DFT results

Cs3VO(CO3)(O2)2 in Cm, no. 8 by r2SCAN (remark: signs depend on the cell's orientation) -> Pockels coefficient (r42) -1.36 pm/V, Pockels coefficient (r21) 1.22 pm/V, Pockels coefficient (r23) -1.22 pm/V, Pockels coefficient (r53) -1.10 pm/V
TiP2S6 in Fdd2 by r2SCAN (remark: signs depend on the cell's orientation) -> Pockels coefficient (r23) 9.55 pm/V, Pockels coefficient (r33) -8.46 pm/V, Pockels coefficient (r42) 6.85 pm/V, Pockels coefficient (r13) 5.61 pm/V, Pockels coefficient (r51) 2.24 pm/V
MoO2Br2 (molybdenum dioxydibromide) in Cc, no. 9 by r²SCAN and r²SCAN+rVV10 (remark: signs depend on the cell's orientation) -> Pockels coefficient (r33) -13.9 pm/V, Pockels coefficient (r31) 4.11 pm/V, Pockels coefficient (r53) 3.42 pm/V, Pockels coefficient (r13) -2.65 pm/V, Pockels coefficient (r42) -0.44 pm/V, Pockels coefficient (r23) 0.43 pm/V
Ga2Se2S in Cc, no. 9 by r2SCAN (remark: signs depend on the cell's orientation) -> Pockels coefficient (r31) -0.78 pm/V, Pockels coefficient (r53) 0.49 pm/V, Pockels coefficient (r21) 0.36 pm/V, Pockels coefficient (r62) 0.17 pm/V